Calculated properties

CsAuO$_{2}$ (cesium gold oxide) in Cmcm; PBE; calculated direct gap E$_{g}$^dir: 1.80 eV